r2SCAN predicts that a (1 1 0) slab of Au2GeO3 (space group P212121, orthorhombic) (remark: perhaps lowered by a distortion) has a surface energy per unit area of 0.43 J/m^2.
PET-OMat-S (machine-learned potential) predicts that NbNi2 (space group Immm, orthorhombic) has a lowest Γ-point phonon frequency excluding acoustic modes (imaginary reported as negative) of 172.8 cm⁻¹.
r²SCAN+U gives Cu2FeScO4 (space group P-3m1, trigonal) an elastic constant C11 of 220 GPa, an elastic constant C12 of 78.7 GPa, an elastic constant C13 of 112 GPa, an elastic constant C33 of 421 GPa, an elastic constant C44 of 22.2 GPa and an elastic constant C14 of 1.3 GPa.
r2SCAN gives Sn3O4 (space group Pbam) a formation energy per atom of -1.51 eV atom⁻¹.
r²SCAN+rVV10 predicts that Tl4Sn5Sb8Se24 (space group C2/m, monoclinic) has a ħω_p of 0.52 eV, a Fermi velocity v_F (rms) of 1.85 ×10⁵ m/s, a product of resistivity and mean free path of 369 ×10⁻¹⁶ Ω m², a minimum plasma energy ħω_p of 0.25 eV, a maximum plasma energy ħω_p of 0.73 eV and a ρλ along the most favorable axis of 207 ×10⁻¹⁶ Ω m².
r2SCAN predicts that Sc4PdIn3 (space group P4/mmm, tetragonal) has an antiferromagnetic ordering temperature of 165 K, a T_MFA of 285 K, a Curie–Weiss θ of 254 K and a magnon bandwidth of 705 meV.
r²SCAN+rVV10 gives Ba2CaAl2As4 (space group C2/m, monoclinic) an ω_max of 393 cm⁻¹, a maximum longitudinal phonon frequency at the Gamma point of 388 cm⁻¹, a centroid of the phonon DOS of 162 cm⁻¹, a Debye temperature θ_D from the average phonon frequency of 312 K, a largest frequency gap in the phonon band structure of 25 cm⁻¹ and a ZPE of 30.2 meV atom⁻¹.
r2SCAN gives YZrS (space group P4/nmm, tetragonal) a mean Bader charge on yttrium atoms of 1.70 e, a mean Bader charge on zirconium atoms of -0.13 e and a mean Bader charge on sulfur atoms of -1.56 e.
r²SCAN with HSE06 band edges gives La_Ti in tausonite (strontium titanate) (growth conditions most conducive to defect formation) (remark: The perfect crystal gains by a distortion that a defect or a carrier set off in another calculation, so it is probably unstable at 0 K, and these numbers are for the undistorted form) a formation energy E_f of the defect with charge +1 for a Fermi level at the top of the valence band of 2.89 eV, a formation energy E_f of the defect with charge 0 for a Fermi level at the top of the valence band of 4.04 eV and a formation energy E_f of the defect with charge -1 for a Fermi level at the top of the valence band of 4.74 eV.
r²SCAN+rVV10 gives the random-alloy phase of Mo(Se0.8635Te0.1365)2 (space group R3m, rhombohedral) an average volume per atom of 21.5 A^3/atom.
r2SCAN predicts that Hf3SnO8 (space group P2, monoclinic) has an a of 4.883 Å, a unit cell dimension b of 5.728 Å, a cell parameter along the c axis of 5.217 Å, a mass per unit volume of 8.902 g cm⁻³, a nearest-neighbor distance averaged over all atoms of 2.035 Å and a ∠(a, c) of the conventional cell of 90.50 degrees.
r2SCAN gives Lu5As2O10Cl (space group C2/m) a modulus of the chlorine nuclear quadrupole coupling e²Qq/h of 8.81 MHz and a frequency of the uppermost Cl NQR line of 4.53 MHz.
r2SCAN gives Ca2CoRu3B4 (space group C2, monoclinic) a magnetic moment per atom of 0.00 μ_B/atom.
r²SCAN shifted to the HSE06 gap predicts that Ca2BN2H (space group Pnma) has an index of refraction for a-polarized light (589 nm) of 1.99, a refractive index n along [010] at λ = 589 nm of 1.90 and a refractive index for 589 nm light polarised parallel to the c-axis of 2.12.
PBEsol predicts that Y_La (next to 3 S and 3 Se) in La8AsSe4S3 (space group R-3m, rhombohedral) (1 in every 16 substituted) has a ΔE_sub of 0.41 eV.
r²SCAN+rVV10 gives Ti5Te4(110) (I4/m) on nickel(100) (Fm-3m) a work of separation per unit area of 2.31 J/m^2, a minimum distance across the interface d_min of 2.23 Å and a Φ(Ti5Te4) − Φ(Ni) of -1.22 eV.